Formula	Space group	Method	Result
Cu4Ag3	I4/mmm	r²SCAN	cell volume (Z = 2) 195.4 Å³
GeSb2S4	I-4m2	LDA	cell volume 309.4 Å³; number of formula units Z 2; volume per atom 22.10 Å³
Ag-Zn-Ga compound Ag$_{2}$ZnGa	Fmmm	r²SCAN	cell volume 259.3 Å³; number of formula units Z 4
rhodium ditelluride (RhTe$_{2}$)	Pnnm	PET-OMat-S (machine-learned potential)	cell volume 146.6 Å³; number of atoms in the cell 6
ZrPtIn	P63/mmc	r2SCAN+rVV10	cell volume (Z = 2) 115.0 Å³
ordered Sc$_{0.5}$Al$_{0.5}$N	P4/nmm	r2SCAN+rVV10	cell volume (8 atoms) 79.41 Å³; volume per atom 9.926 Å³
Ni(NO3)2·2H2O	P21/c	r2SCAN+U+rVV10	cell volume 271.5 Å³; number of formula units Z 2
Ca2 S1 Se1	R-3m	LDA	cell volume (hexagonal axes) 278.5 Å³; number of formula units Z 3
cubic N2O4	Im-3	r2SCAN+rVV10	cell volume 438.8 Å³; number of atoms in the cell 36
Cd2B9N9	P-6	r²SCAN	cell volume 882.4 Å³; number of formula units Z 4
tetragonal thallium(I) pertechnetate	-	r2SCAN+rVV10	cell volume (24 atoms) 412.3 Å³
Mg2NiH4	C2/c	r²SCAN	cell volume 531.4 Å³; number of atoms in the cell 56